DFT results

r²SCAN predicts that hexagonal Nb3Rh2In3 intermetallic (P-62m) has an energy width ΔE of the hyperbolic window of 0.00 eV and an interband ε_2 averaged over 800–2500 nm of 52. r2SCAN+rVV10 shifted to the HSE06 gap predicts that hexagonal FrScPo2 (P6_3/mmc) has a n_o(589 nm) of 3.66 and a RI at 589 nm (along c) of 3.32. r²SCAN predicts that orthorhombic CrCoRh intermetallic (Cmcm) has an electronic DOS at the Fermi energy of 0.84 per eV per atom. vdW-DF2 predicts that trigonal lead silver selenide (PbAg2Se2) (P-3m1) has a formation energy from the elements of -0.29 eV/atom. r²SCAN gives M'-type dysprosium orthotantalate(001) surface (O-terminated, with O and DyTa beneath) an outward relaxation of surface O atoms relative to the slab center of -0.19 Å. HSE06 gives a Ti dopant on a Ta site (Ti_Ta) in hexagonal bismuth tantalum oxide (BiTa7O19) (P-6c2) (site 12l at 0.03 0.33 0.16) a (2+/3+) CTL above the VBM of 0.60 eV and a (2+/3+) CTL below the CBM of 3.82 eV. r²SCAN gives monoclinic Rb6BaCa4Zr3O14 (C2) a calculated E_g (direct) of 3.71 eV. r²SCAN gives TiTaC2 (R-3m) a formation energy from the elements of -0.90 eV/atom. r²SCAN predicts that tetragonal TiV2Tc2Co intermetallic (P4_2/mmc) has a bulk modulus K of 224 GPa. HSE06+D3 predicts that zinc-blende cadmium(II) selenide has a magnetic moment of 0.00 μB per atom. HSE06 with spin–orbit coupling predicts that BiPdSbO6 (P312) has an intrinsic conductivity per unit relaxation time (σ/τ) at T = 900 K of 0.00019 ×10¹⁸ per Ω m s. HSE06 gives Ga2HfO5 (C2/m) a magnetic moment of 0.00 μB per atom. r²SCAN gives tetragonal gold indium tin antimonide (Au4InSnSb2) (I4/mmm) a reflectance trough wavelength of 660 nm and a reflectance R(λ_dip) of 77 %. r²SCAN predicts that the (0001) surface of Ca5La (P-6m2) has a surface energy σ of 0.48 J/m^2. r²SCAN gives recoil-free γ-ray resonance absorption by ruthenium-99 in monoclinic Nb2Ru2SbAs (Pm) a site-averaged isomer shift δ_IS (rel. to Ru metal) of -0.21 mm/s. r2SCAN+rVV10 gives CsCeTeS (P-6m2) a convex hull distance ΔE_hull of 27 meV per atom, a cohesive energy of the solid of 4.55 eV/atom, a ρ_calc of 4.96 g/cm3 and a formation enthalpy with spin-orbit coupling of -1.874 eV/atom. r²SCAN predicts that orthorhombic Ti2Ta2Pt4Al3Cu5 (Fmm2) has a ρ_calc of 11.76 g/cm3, a mean nearest-neighbor separation of 2.581 Å, an a-axis length of 7.854 Å, a unit cell dimension b of 7.973 Å, a unit cell dimension c of 14.77 Å and an Al–neighbour distance averaged over the 12 closest atoms of 2.733 Å. r²SCAN gives rhombohedral copper zinc gallium selenide (CuZn2GaSe4) (R3m) a resistivity–mean free path product along the worst axis of 154 ×10⁻¹⁶ Ω m². r²SCAN gives Y2Ni4GaGe3 (P-4m2) (remark: metallic, and in good metals electrons carry most of the heat) a Pugh's ductility index (B/G) of 2.43, a longitudinal wave speed c_L of 5.29 km s⁻¹, a transverse elastic wave velocity v_t of 2.73 km s⁻¹, a Debye sound velocity v_D of 3.05 km s⁻¹, a θ_D of 363 K and a minimum lattice thermal conductivity κ_min of 0.95 W/m·K. As measured, MnAlGe (tetragonal, P4/nmm) at ambient pressure has a = 3.91, c = 5.943 Å (X-ray diffraction) and a density of 5.65 g/cm³. r²SCAN predicts that C38-type manganese aluminum germanide (at 5 GPa) has an a-axis length of 3.802 Å, a unit cell dimension c of 5.917 Å, a ρ_calc of 6.001 g/cm3, a mean nearest-neighbor separation of 2.489 Å, a shortest Al–X distance (X in the first shell) of 2.468 Å and a distance from Al to its farthest first-shell neighbor of 2.691 Å. HSE06 with spin–orbit coupling gives negative charge carriers (e⁻) in 4H-stannic sulfide an absolute Seebeck coefficient S(T = 300 K) at doping level N = 1e+18 cm⁻³ of -487 uV/K, an absolute Seebeck coefficient S(T = 300 K) at doping level N = 1e+19 cm⁻³ of -292 uV/K, an absolute Seebeck coefficient S(T = 300 K) at doping level N = 1e+20 cm⁻³ of -120 uV/K and an absolute Seebeck coefficient S(T = 300 K) at doping level N = 1e+21 cm⁻³ of -36 uV/K. r²SCAN gives Ta2NiP (P21/m) a stiffness coefficient c46 of -18.2 GPa. r²SCAN predicts that Mg4PdAg5 (C2/m) has a resistivity–mean free path product along the worst axis of 11.1 ×10⁻¹⁶ Ω m². Experiment gives Pb9As4S15 (R3m) a band gap of 1.6 eV (gratonite). r2SCAN+rVV10 gives gratonite (Pb9As4S15) a calculated direct band gap with SOC of 1.66 eV. r2SCAN+rVV10 predicts that NaCl-type neodymium monotelluride has a Re(ε) at 633 nm of -1.3 and an imaginary relative permittivity (2nk) at 633 nm of 2.0. r2SCAN+rVV10 gives monoclinic strontium tellurate (P2_1/c) a rigidity modulus of 32 GPa and an elastic modulus of 80 GPa. PBEsol predicts that Sr2AlNbO6 (Fm-3m) (+2.4% uniaxial strain along [111]) (remark: doubtful: the result may have an error that comes from the set-up or the analysis) has a hole effective mass (harmonic mean over directions) of 1.169 m0. PET-OMAD-S (machine-learned potential) gives Ti2MoWAg6Al6 (Fmmm) (+1.2% uniaxial strain along [010]) a volume of 16.0 Å³ per atom. r²SCAN gives the (101) surface of tetragonal zirconium tantalum antimonide (ZrTaSb) (I4/mmm) (terminated by a half-occupied layer of Ta, with Sb beneath) a surface energy σ of 1.85 J/m^2. r²SCAN gives rock-salt ScSe (Fm-3m) an Allen-Dynes logarithmic average frequency ω_ln calculated with the r2SCAN functional of 8.0 meV, a clean-limit London penetration depth (r2SCAN) of 51 nm, a clean-limit coherence length (r2SCAN) of 31 nm and a relative spread of the superconducting gap Δ_k across the Fermi surface in r2SCAN of 62 %. r²SCAN gives recoil-free γ-ray resonance absorption by iridium-193 in hexagonal Cr2Co3Ir3 intermetallic (P-6m2) a δ_IS (Ir, rel. to Ir metal) of 1.12 mm/s. r2SCAN+U predicts that Ti2O3 (Cm) has a n(Ti 3d) per atom summed over filled states of 2.1, a band center ε_3d − E_VBM of occupied Ti states of -3.50 eV, a n(O 2p) per atom summed over filled states of 5.0 and a band center ε_2p − E_VBM of occupied O states of -5.17 eV.